Simulation summary

r²SCAN run on Ca2LaRh9 in R-3m finished: mean Bader basin volume V_Bader of Ca = 12.8 Å3, mean Bader basin volume V_Bader of La = 19.6 Å3, mean Bader basin volume V_Bader of Rh = 18.3 Å3
r²SCAN run on HfZr2Pd4As4 in Pm finished: mean Bader basin volume V_Bader of Hf = 13.8 Å3, mean Bader basin volume V_Bader of Zr = 14.0 Å3, mean Bader basin volume V_Bader of Pd = 18.3 Å3, mean Bader basin volume V_Bader of As = 21.1 Å3
r²SCAN run on Sc2SnS in R3m finished: mean Bader basin volume V_Bader of Sc = 12.3 Å3, mean Bader basin volume V_Bader of Sn = 34.2 Å3, mean Bader basin volume V_Bader of S = 24.1 Å3
r²SCAN run on Ru6ZnP4 in P-6m2 finished: mean Bader basin volume V_Bader of Ru = 14.1 Å3, mean Bader basin volume V_Bader of Zn = 12.2 Å3, mean Bader basin volume V_Bader of P = 12.8 Å3
r²SCAN run on SrAlSi2 in P-3m1 finished: mean Bader basin volume V_Bader of Sr = 19.6 Å3, mean Bader basin volume V_Bader of Al = 8.2 Å3, mean Bader basin volume V_Bader of Si = 31.9 Å3
r2SCAN+rVV10 run on BaAg5Se4 in Immm finished: mean Bader basin volume V_Bader of Ag = 21.8 Å3, mean Bader basin volume V_Bader of Ba = 24.9 Å3, mean Bader basin volume V_Bader of Se = 27.1 Å3
r²SCAN run on Zn4O3S in I-42m finished: mean Bader basin volume V_Bader of Zn = 11.0 Å3, mean Bader basin volume V_Bader of O = 13.3 Å3, mean Bader basin volume V_Bader of S = 23.2 Å3
r²SCAN run on RbHgF2 in Pm finished: mean Bader basin volume V_Bader of Rb = 26.2 Å3, mean Bader basin volume V_Bader of Hg = 28.3 Å3, mean Bader basin volume V_Bader of F = 17.2 Å3
r2SCAN+U run on TiVO4 in P2/c finished: mean Bader basin volume V_Bader of Ti = 6.9 Å3, mean Bader basin volume V_Bader of V = 6.8 Å3, mean Bader basin volume V_Bader of O = 11.6 Å3
r²SCAN run on MoCoNi6 in Amm2 finished: mean Bader basin volume V_Bader of Mo = 12.7 Å3, mean Bader basin volume V_Bader of Co = 10.6 Å3, mean Bader basin volume V_Bader of Ni = 10.9 Å3
r²SCAN run on Mg2ZrIn in P4/mmm finished: mean Bader basin volume V_Bader of Mg = 8.9 Å3, mean Bader basin volume V_Bader of Zr = 29.1 Å3, mean Bader basin volume V_Bader of In = 38.8 Å3
r²SCAN run on Pd4InSn in C2/m finished: mean Bader basin volume V_Bader of Pd = 17.1 Å3, mean Bader basin volume V_Bader of In = 15.0 Å3, mean Bader basin volume V_Bader of Sn = 16.3 Å3
r²SCAN run on LaPd2Zn3 in P6/mmm finished: mean Bader basin volume V_Bader of La = 22.4 Å3, mean Bader basin volume V_Bader of Pd = 19.6 Å3, mean Bader basin volume V_Bader of Zn = 15.7 Å3
r²SCAN run on Ti3Co2Zn in P4/mmm finished: mean Bader basin volume V_Bader of Ti = 10.6 Å3, mean Bader basin volume V_Bader of Co = 17.2 Å3, mean Bader basin volume V_Bader of Zn = 17.9 Å3
r²SCAN run on NbIrGe in Pnma finished: mean Bader basin volume V_Bader of Nb = 13.9 Å3, mean Bader basin volume V_Bader of Ir = 19.1 Å3, mean Bader basin volume V_Bader of Ge = 13.7 Å3
r²SCAN run on SrCuPu2N4 in Cmcm finished: mean Bader basin volume V_Bader of Sr = 17.4 Å3, mean Bader basin volume V_Bader of Cu = 10.8 Å3, mean Bader basin volume V_Bader of Pu = 16.3 Å3, mean Bader basin volume V_Bader of N = 13.9 Å3
r²SCAN run on As2Te2O9 in Cc finished: mean Bader basin volume V_Bader of As = 7.7 Å3, mean Bader basin volume V_Bader of Te = 16.0 Å3, mean Bader basin volume V_Bader of O = 15.5 Å3
r²SCAN run on Pd2Ag6Au3 in P-1 finished: mean Bader basin volume V_Bader of Pd = 16.5 Å3, mean Bader basin volume V_Bader of Ag = 16.0 Å3, mean Bader basin volume V_Bader of Au = 18.7 Å3
r²SCAN run on Ba3CaNi in Pm-3m finished: mean Bader basin volume V_Bader of Ba = 40.7 Å3, mean Bader basin volume V_Bader of Ca = 80.1 Å3, mean Bader basin volume V_Bader of Ni = 36.7 Å3
r²SCAN run on Au3In2Sn2 in C2/m finished: mean Bader basin volume V_Bader of Au = 25.2 Å3, mean Bader basin volume V_Bader of In = 23.1 Å3, mean Bader basin volume V_Bader of Sn = 22.8 Å3
r²SCAN run on Bi5Zr2O12 in C2/m finished: mean Bader basin volume V_Bader of Bi = 18.6 Å3, mean Bader basin volume V_Bader of Zr = 10.2 Å3, mean Bader basin volume V_Bader of O = 14.9 Å3
r2SCAN+rVV10 run on Cs2OsO5 in Fmm2 finished: mean Bader basin volume V_Bader of Cs = 35.1 Å3, mean Bader basin volume V_Bader of Os = 10.8 Å3, mean Bader basin volume V_Bader of O = 17.3 Å3
r²SCAN run on ordered Hf0.5Ti0.5Fe in P4/mmm finished: mean Bader basin volume V_Bader of Hf = 13.2 Å3, mean Bader basin volume V_Bader of Ti = 9.7 Å3, mean Bader basin volume V_Bader of Fe = 16.5 Å3
r²SCAN run on La2AuAl6Ge4 in R-3m finished: mean Bader basin volume V_Bader of La = 23.5 Å3, mean Bader basin volume V_Bader of Au = 39.5 Å3, mean Bader basin volume V_Bader of Al = 9.0 Å3, mean Bader basin volume V_Bader of Ge = 34.6 Å3